Computed values

When W on Sc's site in ScWN3 in R3c (in equilibrium with the phases into which the crystal would decompose) is calculated with r²SCAN with HSE06 band edges (remark: further charges may be stable), the defect formation energy of the +3 charge state for E_F at the valence band edge is -4.78 eV and the defect formation energy of the +2 charge state for E_F at the valence band edge is -2.36 eV. We ran r²SCAN+rVV10 on Ir(HF2)F4 in C2/m and found that its E_f is -1.6 eV per atom. We ran DFT (r2SCAN) on Lu3TlN in Pm-3m and found that its Lu 5d partial density of states at the Fermi level per eV per Lu atom is 0.56, its Lu 4f partial density of states at the Fermi level per eV per Lu atom is 0.002, its Tl 6s partial density of states at the Fermi level per eV per Tl atom is 0.001, its Tl 6p partial density of states at the Fermi level per eV per Tl atom is 0.009 and its N 2p partial density of states at the Fermi level per eV per N atom is 0.033. When InGa4P4Sb in Imm2 is calculated with DFT (r2SCAN), the calculated band gap is 0.5 eV. When Sr2LaTaO6 in P21/c is calculated with DFT (r2SCAN), the ⟨V_Bader⟩(Sr) is 16.9 Å^3, the ⟨V_Bader⟩(La) is 18.2 Å^3, the ⟨V_Bader⟩(Ta) is 9.0 Å^3 and the ⟨V_Bader⟩(O) is 14.9 Å^3. When AgMg (110)/Hf-terminated HfB2 (0001) is calculated with r²SCAN+rVV10, the interfacial cleavage energy is 3.04 J/m^2, the interfacial work of adhesion (bounded above by 2γ of the metal) is 2.18 J/m^2, the angle of contact is 0 deg and the separation between the metal and substrate slabs is 2.56 Å. We ran DFT (r2SCAN) on Ag2Si2O5 in Pbcn and found that its bandgap pressure coefficient α_P is 18.5 meV/GPa, its calculated ∂E_g/∂(ln V) is -1.05 eV and its bulk modulus (K) is 56.8 GPa. When the GaSb/InAs heterojunction on a (001) In0.75Al0.25As substrate is calculated with HSE06+SOC, the band offset CBM(InAs) − CBM(GaSb) is -1.016 eV, the band offset VBM(GaSb) − VBM(InAs) is 0.644 eV, the calculated energy gap of GaSb is 0.687 eV and the calculated energy gap of InAs is 0.316 eV. As measured, the interface of GaSb with InAs has a conduction band offset of 0.88 eV (in size) and a valence band offset of 0.51 eV (in size, InAs grown on GaSb). We ran r²SCAN+U on MgNiO2 in P4/mmm (for T = 600 K) and found that its third- to second-order force ratio F_3/F_2 in percent at classical thermal displacements is 21, its four-phonon percentage of the total scattering rate of heat-carrying phonons is 15 and its coherences' conductivity κ_C as a percentage of total lattice thermal conductivity is 2. When a Ga_Pt center in Cu3Au-type MnPt3 (1 of 24 replaced) is calculated with DFT (PBEsol), the substitution energy is -0.9 eV. When Na2AgSrF8 in P-1 is calculated with hybrid DFT (HSE06), the calculated band gap is 1.5 eV. When InGaTe in P3m1 (-2% [0001] uniaxial strain) is calculated with DFT (r2SCAN), the DOS within ~0.2 eV of E_F is 0.289 states/eV per atom, the Fermi velocity averaged over the Fermi surface is 7.740 10⁵ m/s, the energy difference ΔE with respect to the unstrained lattice is 1.052 meV atom⁻¹ and the applied uniaxial stress (σ > 0 for tension) is -0.453 GPa. When MgSn in Amm2 is calculated with DFT (r2SCAN), the L* value is 91, the a* is 2, the CIELAB b* is 3 and the CIELAB chroma C* is 4. When C24H26Co in P-1 is calculated with r²SCAN+rVV10, the bulk modulus B is 10 GPa. We ran r²SCAN+U on CsPuSnI6 in P312 and found that its ⟨V_Bader⟩(Cs) is 42.5 Å^3, its ⟨V_Bader⟩(Pu) is 23.2 Å^3, its ⟨V_Bader⟩(Sn) is 25.5 Å^3 and its ⟨V_Bader⟩(I) is 55.6 Å^3. We ran r²SCAN with HSE06 band edges on a F_O center in spinel zinc indate (in the growth limit that most favours this defect) and found that its defect formation energy of the +1 charge state for E_F at the valence band edge is -2.78 eV and its defect formation energy of the 0 charge state for E_F at the valence band edge is 0.14 eV.